AlIr5Mg2B2(110) [P4/mbm] / RPBE / CO adsorption energy using the revised PBE functional of Hammer, Hansen and Nørskov: -1.808 eV
Al2CoHf(010) [Cmcm] / RPBE / CO adsorption energy using the revised PBE functional of Hammer, Hansen and Nørskov: -1.72 eV